When Cr2Rb2Cs2O5 (C2/c) is calculated with r²SCAN, the magnetic moment is 0.00 μB/formula unit.

When Ta2NiF12 (P-1) is calculated with r2SCAN+rVV10, the total spin moment per formula unit is 2.00 μB.

We ran GGA-PBEsol on Pd6MnSb (P4/mmm) (remark: other calculations of this phase find no net moment) and found that its magnetic moment is 4.59 μB/formula unit.

We ran r²SCAN on V2SrO4 (Cmc2_1) (remark: another spin order may be lower) and found that its net moment is 4.00 μB per formula unit.

We ran r²SCAN on Fe2YGe2 (I4/mmm) and found that its total spin moment is 5.28 μB/formula unit.

When Li4CoO4 (Cmcm) is calculated with HSE06, the net moment is 0.00 μB per formula unit.

We ran HSE06 on NdSbTe (P4/nmm) (remark: other calculations of this phase find no net moment) and found that its magnetic moment per formula unit is 3.01 μB.

When Sr2RuCuO6 (R3) is calculated with WC (remark: another spin order may be lower), the total spin moment per formula unit is 1.00 μB.

When Sn2Rb2O3 (I2_13) is calculated with r2SCAN+rVV10, the net magnetic moment per formula unit is 0.00 μB.

When BeWB (P6_3/mmc) is calculated with r²SCAN, the net magnetic moment is 0.00 μB per formula unit.

When PaTh2O6 (P-3m1) is calculated with HSE06, the magnetic moment is 1.00 μB per formula unit.

When Sn2Ir (I4/mmm) is calculated with r²SCAN, the net magnetic moment per formula unit is 0.00 μB.